Calculated properties

Bi1 O6 V1 Zn2 (space group P-1) by Boltzmann equation in r²SCAN → share of the lattice thermal conductivity that is tunnelling between modes at 300 K by the Boltzmann equation in r2SCAN 20.18 %, ratio of the best direction's lattice thermal conductivity to the worst's at 300 K by the Boltzmann equation in r2SCAN 1.48, lattice thermal conductivity in its worst direction at 300 K by the Boltzmann equation in r2SCAN 1.41 W/(m K), mean width of the phonons, as a share of their frequency, at 300 K by the Boltzmann equation in r2SCAN 3.96 %, mean lattice thermal conductivity at 300 K by the Boltzmann equation in r2SCAN 1.76 W/(m K)